Simulation summary

r2SCAN meta-GGA predicts that magnesium germanium nitride [No. 122] (remark: signs depend on the cell's orientation) has a piezoelectric constant e14 of 0.48 C/m2 and a piezoelectric constant e36 of 0.90 C/m2.
r2SCAN+rVV10 and PBEsol+U predicts that MnGa₂Te₃S [No. 1] (remark: signs depend on the cell's orientation) has a piezoelectric constant e31 of 0.03 C/m2, a piezoelectric constant e32 of 0.04 C/m2, a piezoelectric constant e33 of 0.03 C/m2, a piezoelectric constant e34 of -0.03 C/m2, a piezoelectric constant e35 of -0.01 C/m2 and a piezoelectric constant e36 of 0.08 C/m2.
r2SCAN+rVV10 and HSE06 gives half-Heusler CePdBi (remark: signs depend on the cell's orientation) a piezoelectric constant e14 of 0.16 C/m2.
r2SCAN+U and HSE06 predicts that Fe-langasite Ba₃Fe₃NbSi₂O₁₄ (remark: signs depend on the cell's orientation) has a piezoelectric constant e11 of -0.46 C/m2 and a piezoelectric constant e14 of 0.03 C/m2.
r2SCAN meta-GGA predicts that RbSbB2O6 [Cc] (remark: signs depend on the cell's orientation) has a piezoelectric constant e11 of -0.01 C/m2, a piezoelectric constant e12 of -0.20 C/m2, a piezoelectric constant e13 of -0.03 C/m2, a piezoelectric constant e15 of -0.04 C/m2, a piezoelectric constant e24 of -0.15 C/m2 and a piezoelectric constant e26 of -0.15 C/m2.
r2SCAN meta-GGA gives MgBeSn2P4 [I-4] (remark: signs depend on the cell's orientation) a piezoelectric constant e14 of 0.04 C/m2, a piezoelectric constant e15 of -0.02 C/m2, a piezoelectric constant e31 of -0.03 C/m2 and a piezoelectric constant e36 of 0.01 C/m2.
r2SCAN meta-GGA predicts that Ba₆Nb₂O₁₁ [No. 1] (remark: signs depend on the cell's orientation) has a piezoelectric constant e11 of 0.15 C/m2, a piezoelectric constant e12 of -0.09 C/m2, a piezoelectric constant e13 of -0.01 C/m2, a piezoelectric constant e14 of 0.00 C/m2, a piezoelectric constant e15 of 0.03 C/m2 and a piezoelectric constant e16 of 0.09 C/m2.
r2SCAN meta-GGA predicts that RbGe₃NbO₉ [No. 188] (remark: signs depend on the cell's orientation) has a piezoelectric constant e22 of -0.03 C/m2.
r2SCAN+rVV10 and r2SCAN gives ordered MgTe₀.₅S₀.₅ [No. 160] (remark: signs depend on the cell's orientation) a piezoelectric constant e15 of -0.11 C/m2, a piezoelectric constant e22 of -0.15 C/m2, a piezoelectric constant e31 of -0.07 C/m2 and a piezoelectric constant e33 of 0.32 C/m2.
r2SCAN+rVV10 and r2SCAN gives NiP₂Se₆ [No. 5] (remark: signs depend on the cell's orientation) a piezoelectric constant e14 of -0.02 C/m2, a piezoelectric constant e16 of -0.11 C/m2, a piezoelectric constant e21 of -0.10 C/m2, a piezoelectric constant e22 of 0.11 C/m2, a piezoelectric constant e23 of 0.03 C/m2 and a piezoelectric constant e25 of -0.02 C/m2.
r2SCAN+rVV10 and r2SCAN predicts that CdSb₂ [No. 98] (remark: signs depend on the cell's orientation) has a piezoelectric constant e14 of -0.17 C/m2.
r2SCAN meta-GGA gives ordered In₀.₅Ga₁.₅O₃ [No. 8] (remark: signs depend on the cell's orientation) a piezoelectric constant e31 of 0.34 C/m2, a piezoelectric constant e32 of 1.00 C/m2, a piezoelectric constant e33 of 0.68 C/m2 and a piezoelectric constant e35 of -0.36 C/m2.
r2SCAN+rVV10 and r2SCAN predicts that ordered ZnTe₀.₅Se₀.₅ [No. 160] (remark: signs depend on the cell's orientation) has a piezoelectric constant e15 of 0.02 C/m2, a piezoelectric constant e22 of 0.05 C/m2, a piezoelectric constant e31 of 0.05 C/m2 and a piezoelectric constant e33 of 0.01 C/m2.
r2SCAN meta-GGA predicts that lithium orthoniobate [No. 217] (remark: signs depend on the cell's orientation) has a piezoelectric constant e14 of -0.05 C/m2.
r2SCAN meta-GGA gives Na3Sr(CO3)(PO4) [P21] (remark: signs depend on the cell's orientation) a piezoelectric constant e34 of 0.12 C/m2 and a piezoelectric constant e36 of 0.07 C/m2.
r2SCAN+rVV10 and r2SCAN predicts that CuAl5Te8 [C2] (remark: signs depend on the cell's orientation) has a piezoelectric constant e34 of 0.04 C/m2 and a piezoelectric constant e36 of 0.02 C/m2.
r2SCAN+rVV10 and r2SCAN predicts that Hg₃BeTe₄ [No. 215] (remark: signs depend on the cell's orientation) has a piezoelectric constant e14 of 0.10 C/m2.
r2SCAN+U and HSE06 gives CaBi₂MnO₆ [No. 146] (remark: signs depend on the cell's orientation) a piezoelectric constant e11 of -1.97 C/m2, a piezoelectric constant e14 of -1.68 C/m2, a piezoelectric constant e15 of -2.28 C/m2, a piezoelectric constant e22 of -1.73 C/m2, a piezoelectric constant e31 of -2.17 C/m2 and a piezoelectric constant e33 of -2.17 C/m2.
r2SCAN meta-GGA predicts that Li₂ZnGeS₄ [No. 7] (remark: signs depend on the cell's orientation) has a piezoelectric constant e11 of -0.23 C/m2, a piezoelectric constant e12 of 0.13 C/m2, a piezoelectric constant e13 of 0.18 C/m2, a piezoelectric constant e15 of -0.01 C/m2, a piezoelectric constant e24 of 0.01 C/m2 and a piezoelectric constant e26 of 0.14 C/m2.
r2SCAN+U and HSE06 predicts that SnV₃O₉ [No. 9] (remark: signs depend on the cell's orientation) has a piezoelectric constant e11 of -0.11 C/m2, a piezoelectric constant e12 of -0.03 C/m2, a piezoelectric constant e13 of -0.03 C/m2, a piezoelectric constant e15 of -0.01 C/m2, a piezoelectric constant e24 of 0.00 C/m2 and a piezoelectric constant e26 of 0.03 C/m2.
r2SCAN meta-GGA predicts that Cu2CdGeSeS3 [Cm] (remark: signs depend on the cell's orientation) has a piezoelectric constant e31 of 0.16 C/m2, a piezoelectric constant e32 of -0.09 C/m2, a piezoelectric constant e33 of 0.07 C/m2 and a piezoelectric constant e35 of 0.00 C/m2.
r2SCAN meta-GGA predicts that weberite-type Sm₃TaO₇ [No. 20] (remark: signs depend on the cell's orientation) has a piezoelectric constant e14 of -0.17 C/m2, a piezoelectric constant e25 of 0.05 C/m2 and a piezoelectric constant e36 of -0.24 C/m2.
r2SCAN meta-GGA predicts that CdZnS2 [Pmn21] (remark: signs depend on the cell's orientation) has a piezoelectric constant e15 of 0.14 C/m2, a piezoelectric constant e24 of 0.16 C/m2, a piezoelectric constant e31 of 0.18 C/m2, a piezoelectric constant e32 of 0.21 C/m2 and a piezoelectric constant e33 of -0.41 C/m2.
r2SCAN+rVV10 and r2SCAN predicts that Zn₂AuGaTe₄ [No. 121] (remark: signs depend on the cell's orientation) has a piezoelectric constant e14 of -0.01 C/m2 and a piezoelectric constant e36 of -0.07 C/m2.
r2SCAN and HSE06 gives Ag₂MnSiS₄ [No. 121] (remark: signs depend on the cell's orientation) a piezoelectric constant e14 of -0.24 C/m2 and a piezoelectric constant e36 of -0.29 C/m2.
r2SCAN meta-GGA gives BaCu₂F₈ [No. 5] (remark: signs depend on the cell's orientation) a piezoelectric constant e14 of -0.02 C/m2, a piezoelectric constant e16 of -0.01 C/m2, a piezoelectric constant e21 of 0.21 C/m2, a piezoelectric constant e22 of 0.39 C/m2, a piezoelectric constant e23 of 0.04 C/m2 and a piezoelectric constant e25 of -0.03 C/m2.
r2SCAN meta-GGA predicts that PrP₃O₉·3H₂O [No. 174] (remark: signs depend on the cell's orientation) has a piezoelectric constant e11 of -0.18 C/m2 and a piezoelectric constant e22 of 0.09 C/m2.
r2SCAN meta-GGA predicts that SZO [No. 99] (remark: signs depend on the cell's orientation) has a piezoelectric constant e15 of 5.68 C/m2, a piezoelectric constant e31 of -0.50 C/m2 and a piezoelectric constant e33 of 5.74 C/m2.
r2SCAN+rVV10 and r2SCAN gives indium monotelluride [No. 187] (remark: signs depend on the cell's orientation) a piezoelectric constant e22 of 0.01 C/m2.
r2SCAN meta-GGA predicts that MgHfIrAl [F-43m] (remark: signs depend on the cell's orientation) has a piezoelectric constant e14 of 1.22 C/m2.
r2SCAN meta-GGA gives Cs₂LiVO₄ [No. 36] (remark: signs depend on the cell's orientation) a piezoelectric constant e15 of 0.00 C/m2, a piezoelectric constant e24 of 0.08 C/m2, a piezoelectric constant e31 of 0.00 C/m2, a piezoelectric constant e32 of 0.06 C/m2 and a piezoelectric constant e33 of 0.10 C/m2.
r2SCAN+U gives K2NiF4-type SrLaCoO₄ [No. 107] (remark: signs depend on the cell's orientation) a piezoelectric constant e15 of 0.16 C/m2, a piezoelectric constant e31 of 0.31 C/m2 and a piezoelectric constant e33 of -1.07 C/m2.